DFT results

Calculations on a Ba substitutional on W (5-fold site) in alpha-W2La2O9 (1-in-4 replacement) with BLYP yield a total spin magnetic moment of the cell of 4 μB and a largest atomic spin magnetic moment of 0.751 μB. With r2SCAN meta-GGA, we obtain for an Ir substitutional on Ru in RuNa4H6 (space group R-3c, rhombohedral) (1-in-4 replacement) (remark: doubtful) a total spin magnetic moment of the cell of 0.407 μB and a largest atomic spin magnetic moment of 0.039 μB. With DFT (PBEsol), we obtain for a neutral Sb vacancy in AgRbCsSb (space group P2_1/m, monoclinic) (32 atoms per supercell) (remark: doubtful) a total spin magnetic moment of the cell of 0.250 μB and a largest atomic spin magnetic moment of 0.014 μB. With DFT (PBEsol), we obtain for an Au substitutional on Ti in ramsdellite TiO2 (1-in-8 replacement) a total spin magnetic moment of the cell of 1 μB and a largest atomic spin magnetic moment of 0.341 μB.